With PBEsol, we obtain for tetragonal Co₂Ag₃Al₃ (No. 123) (remark: another spin order may be lower) a magnetic moment of 0.87 μB per formula unit.
With TM, we obtain for tetragonal TaNbMn₂Ni₄ (No. 123) (remark: another spin order may be lower) a magnetic moment of 5.17 μB per formula unit.
With PBEsol+U, we obtain for orthorhombic Mg₄MnSe₂Te₃ (No. 44) (remark: not the ground state) a magnetic moment of 5.0 μB per formula unit.
Calculations on rhombohedral FePd (No. 166) with PBEsol yield a total spin moment of 3.16 μB per formula unit.
Calculations on CaFeP2O7 (P-1) with r²SCAN+U yield a total spin moment per formula unit of 0.00 μB.
Calculations on Li2Mg2Te3 (Immm) with PBE yield a total spin moment of 0.00 μB/formula unit.
Calculations on monoclinic Rb₂CrU₂Se₆ (No. 12) with r²SCAN+rVV10 yield a net magnetic moment of 8.00 μB per formula unit.
Calculations on monoclinic ZnBe₂Se₃ (No. 9) with HSE06 yield a total magnetic moment per formula unit of 0.00 μ_B.
Calculations on Gd5YAg4Al2 (I4/mmm) with r²SCAN (remark: another spin order may be lower) yield a total magnetic moment per formula unit of 37.01 μ_B.
With r²SCAN+U+rVV10, we obtain for monoclinic VF₃·2H₂O (No. 14) a magnetic moment of 0.00 μB per formula unit.
With r²SCAN, we obtain for NaBaBO3 (C2/m) a total magnetic moment of 0.00 μB/formula unit.
With r²SCAN, we obtain for Ba3SrCo2O9 (P-3m1) (remark: another spin order may be lower) a total magnetic moment per formula unit of 4.00 μB.
Calculations on cubic NpNi₂ (No. 227) with PBEsol (remark: other calculations of this phase find no net moment) yield a total spin moment of 3.64 μB per formula unit.
With PBEsol, we obtain for Y2ScTiO6 (R-3) (remark: another spin order may be lower) a net magnetic moment of 1.0 μB/formula unit.
With r²SCANh, we obtain for tetragonal Ra₂AcSbO₆ (No. 87) a total spin moment of 0.00 μB per formula unit.
With LDA, we obtain for tetragonal Sr₂CuFeO₃Se (No. 129) (remark: other calculations of this phase find no net moment) a total magnetic moment per formula unit of 4.34 μ_B.
Calculations on orthorhombic TcOF₂ (No. 52) with r²SCAN yield a net moment of 0.00 μB/formula unit.
Calculations on MoSi2-type Ti2Zn (I4/mmm) with r²SCAN yield a total magnetic moment of 0.00 μB per formula unit.
Calculations on tetragonal ZrTa₃C₄ (No. 139) with LDA yield a total spin moment of 0.00 μB per formula unit.
With r²SCAN, we obtain for SmPd2In (Fm-3m) (remark: 4f moments left out) a net magnetic moment of 0.00 μB/formula unit.
With r²SCAN+rVV10, we obtain for rhombohedral RaCrF₆ (No. 166) (remark: the magnetic order is undecided) a magnetic moment per formula unit of 2.0 μB.
With r²SCAN, we obtain for orthorhombic IrNi₆CuAg₄ (No. 44) (remark: another spin order may be lower) a total magnetic moment of 4.16 μB/formula unit.
With r²SCAN+rVV10, we obtain for Sc4Se3S2 (C2/m) a total spin moment of 0.00 μB per formula unit.
Calculations on orthorhombic CrGe₂Se₂S (No. 71) with LDA (remark: another spin order may be lower) yield a magnetic moment per formula unit of 4.00 μB.